Sc4InSnC2 in P-6m2 was studied in DFT (r2SCAN), where its energy above hull equals 3 meV/atom, its cohesive energy equals 5.36 eV/atom, its states at Fermi level equals 0.19 per eV per atom, its unenhanced Sommerfeld coefficient equals 3.52 mJ/(mol K²), its density equals 4.94 g/cm³ and its formation energy with spin-orbit coupling equals -0.735 eV/atom.

Fe3Co2 in R-3m, #166 was studied in DFT (r2SCAN), where its energy above hull equals 33 meV/atom, its cohesive energy equals 4.85 eV/atom, its states at Fermi level equals 0.42 per eV per atom, its unenhanced Sommerfeld coefficient equals 4.95 mJ/(mol K²) and its density equals 8.27 g/cm³.

Within PBEsol+DMFT, Co2RuSi2 in I4/mmm, #139 (-1% biaxial strain in the (001) plane) is found to have an electronic heat capacity coefficient γ of 20.535 mJ/(mol K²).

Li4FeRhO6 in C2, #5 was studied in r2SCAN+U, where its energy above hull equals 5 meV/atom, its states at Fermi level equals 0.14 per eV per atom, its unenhanced Sommerfeld coefficient equals 4.1 mJ/(mol K²) and its density equals 4.47 g/cm³.